Simulation summary

Compound  Space group  Method  Result  observed
Fe2 Ni3  R-3m, rhombohedral  r²SCAN  modulus of rigidity (G) 74.6 GPa; tensile modulus 199 GPa; Poisson's ratio (μ) 0.33; volumetric mass density 8.63 g/cm3; hydrostatic bulk modulus 195 GPa; universal anisotropy index (5G_V/GR + KV/KR − 6) 2.2  -
nickelskutterudite (NiAs3)  Im-3  r²SCAN  modulus of rigidity (G) 57.4 GPa; tensile modulus 145 GPa; Poisson's ratio (μ) 0.27; volumetric mass density 6.50 g/cm3; hydrostatic bulk modulus 104 GPa; universal anisotropy index (5G_V/GR + KV/KR − 6) 0.14  density 6.43 g/cm³ (skutterudite)
CdGaSbTe  R3m  r²SCAN+rVV10  modulus of rigidity (G) 22.6 GPa; tensile modulus 58.6 GPa; Poisson's ratio (μ) 0.30; volumetric mass density 5.72 g/cm3; hydrostatic bulk modulus 47.9 GPa; universal anisotropy index (5G_V/GR + KV/KR − 6) 0.63  -
perovskite CaMoO3  -  r²SCAN+U+rVV10  modulus of rigidity (G) 84 GPa; tensile modulus 218 GPa  -
As12 Co3 Ni1  R-3, rhombohedral  r²SCAN  modulus of rigidity (G) 84.5 GPa; tensile modulus 204 GPa; Poisson's ratio (μ) 0.21; volumetric mass density 6.75 g/cm3; hydrostatic bulk modulus 117 GPa; universal anisotropy index (5G_V/GR + KV/KR − 6) 0.05  -
Zr2PdIn  P4/mmm  r²SCAN  modulus of rigidity (G) 43.3 GPa; tensile modulus 115 GPa; Poisson's ratio (μ) 0.33; volumetric mass density 8.35 g/cm3; hydrostatic bulk modulus 115 GPa; universal anisotropy index (5G_V/GR + KV/KR − 6) 0.74  -
Ag1 Ba1 Mg3  P2_1/m, monoclinic  r²SCAN  modulus of rigidity (G) 10.1 GPa; tensile modulus 27.3 GPa; Poisson's ratio (μ) 0.35; volumetric mass density 3.81 g/cm3; hydrostatic bulk modulus 29.8 GPa; universal anisotropy index (5G_V/GR + KV/KR − 6) 3.2  -
In1 O1 Sc1 Y2  P4/mmm, tetragonal  r²SCAN  modulus of rigidity (G) 53.7 GPa; tensile modulus 135 GPa; Poisson's ratio (μ) 0.25; volumetric mass density 5.75 g/cm3; hydrostatic bulk modulus 90.2 GPa; universal anisotropy index (5G_V/GR + KV/KR − 6) 0.25  -